La2GeSi2 (C2/m); DFT (r2SCAN); La 5d partial density of states at the Fermi level per eV per La atom 0.55; La 4f partial density of states at the Fermi level per eV per La atom 0.083; Ge 4s partial density of states at the Fermi level per eV per Ge atom 0.091; Ge 4p partial density of states at the Fermi level per eV per Ge atom 0.18; Si 3p partial density of states at the Fermi level per eV per Si atom 0.19
LaMg6Ag6 (Immm); DFT (r2SCAN); La 5d partial density of states at the Fermi level per eV per La atom 2.27; La 4f partial density of states at the Fermi level per eV per La atom 0.10; Ag 4d partial density of states at the Fermi level per eV per Ag atom 0.050
Ti5In6 (Immm); DFT (r2SCAN); Ti 3d partial density of states at the Fermi level per eV per Ti atom 0.85; In 5s partial density of states at the Fermi level per eV per In atom 0.012; In 5p partial density of states at the Fermi level per eV per In atom 0.14
VMnRuGe (F-43m); DFT (r2SCAN); V 3d partial density of states at the Fermi level per eV per V atom 0.26; Mn 3d partial density of states at the Fermi level per eV per Mn atom 0.18; Ru 4d partial density of states at the Fermi level per eV per Ru atom 0.086; Ge 4s partial density of states at the Fermi level per eV per Ge atom 0.00; Ge 4p partial density of states at the Fermi level per eV per Ge atom 0.010